Simulation summary

At the r2SCAN+rVV10 level, SiO₂(001) (P4₁2₁2) on Ta₂O₅(110), lattice match 2 shows a work of separation of 2.24 J/m², a shortest distance across of 1.66 Å and an interface dipole of 2.52 eV.

At the r2SCAN+rVV10 level, P42/mnm IrO2(100) on F-43m BeSe(110) (remark: this method failed a lab check: work of separation) shows a work of separation of 1.69 J/m².

At the r2SCAN+rVV10 level, BaSnO₃(110) on cubic HfO₂(110) shows a work of separation of 1.93 J/m², a shortest distance across of 1.99 Å and an interface dipole of 0.445 eV.

At the r2SCAN+rVV10 level, Fm-3m Au(100) on 4H SiC(10-10) (remark: this method failed a lab check: work of separation) shows a work of separation of 2.72 J/m².

At the r2SCAN+rVV10 level, a film of CoAl(110) on Al-terminated Ta₂AlC(0001) (211 MAX type) shows a work of separation of 3.81 J/m², a work of adhesion (at most twice the metal's surface energy) of 3.81 J/m², a contact angle of 64.8 degrees and a spacing of 2.09 Å.

At the r2SCAN+rVV10 level, Pb₂ZrTiO₆(110) [perovskite (100)] on SiSe₂(010) shows a work of separation of 0.39 J/m², a shortest distance across of 2.95 Å and an interface dipole of 0.87 eV.

According to r2SCAN+rVV10, W₅Si₃(100) on K₂SnCl₆(100) (remark: this method failed a lab check: work of separation) has a work of separation of 0.40 J/m².

According to r2SCAN+rVV10, CdGeAs₂(100) on MgMoN₂(101̄2) has a work of separation of 1.60 J/m², a shortest distance across of 1.91 Å and an interface dipole of 0.16 eV.

According to r2SCAN+rVV10, HfS₂(0001) on Si₂N₂O(110) has a work of separation of 0.30 J/m², a shortest distance across of 2.50 Å and an interface dipole of -0.95 eV.

At the r2SCAN+rVV10 level, Ir(100) on V₈N(110) shows a work of separation of 6.27 J/m², a shortest distance across of 2.29 Å and a contact potential of 1.86 eV.

According to r2SCAN+rVV10, Co₂MnGa(111) on Pt₆Si₅(001) has a work of separation of 4.53 J/m², a shortest distance across of 2.14 Å and a contact potential of -1.02 eV.

According to r2SCAN+rVV10, I4/mmm Pr2O2Te(101) on Fd-3m Ge(111) has a work of separation of 0.597 J/m², a shortest distance across of 3.19 Å and an interface dipole of -1.72 eV.

According to r2SCAN+rVV10, P4/mmm FeNi(100) on F-43m GaN(110) (remark: this method failed a lab check: work of separation) has a work of separation of 2.48 J/m².

According to r2SCAN+rVV10, WC(101̄1) on AlB2-type YSi₂(101̄1) has a work of separation of 3.38 J/m², a shortest distance across of 2.47 Å and a contact potential of 0.0647 eV.

At the r2SCAN+rVV10 level, R-3m NaScO2(0001) on P42/mnm TiO2(101) shows a work of separation of 0.434 J/m², a shortest distance across of 2.35 Å and an interface dipole of -2.64 eV.

According to r2SCAN+rVV10, CaF₂(111) on Rb₂S₃(110) has a work of separation of 0.261 J/m², a shortest distance across of 2.83 Å and an interface dipole of 0.324 eV.

According to r2SCAN+rVV10, Pm-3m NiAl(110) on Fm-3m Rb2Te(110), fit 2 (remark: this method failed a lab check: work of separation) has a work of separation of 0.620 J/m².

According to r2SCAN+rVV10, MgAu(100) on AgTcO₄(001) (remark: this method failed a lab check: work of separation) has a work of separation of 2.37 J/m².

According to r2SCAN+rVV10, Im-3m Na(110) on Pbam Ti9Se2(010) has a work of separation of 1.11 J/m², a shortest distance across of 3.04 Å and a contact potential of -1.07 eV.

According to r2SCAN+rVV10, I4/mmm Sr4As2O(101) on P-3m1 Ge2Sb2Te5(0001) has a work of separation of 0.61 J/m², a shortest distance across of 2.63 Å and an interface dipole of -1.69 eV.

According to r2SCAN+rVV10, TiN(100) on RuAl(100), lattice match 2 has a work of separation of 3.62 J/m², a shortest distance across of 2.17 Å and a contact potential of -1.58 eV.

According to r2SCAN+rVV10, a film of W(110) on Al-terminated V₂AlC(0001) (211 MAX type) has a work of separation of 4.33 J/m², a work of adhesion (at most twice the metal's surface energy) of 4.33 J/m², a contact angle of 83.9 degrees and a spacing of 2.21 Å.

According to r2SCAN+rVV10, Pnna GeAsSe(001) on Fm-3m LiCl(100) has a work of separation of 0.295 J/m², a shortest distance across of 2.97 Å and an interface dipole of -0.151 eV.

According to r2SCAN+rVV10, R-3c LaCuO3(10-14) on Fm-3m Al(110) has a work of separation of 5.59 J/m², a shortest distance across of 1.72 Å and a contact potential of 1.56 eV.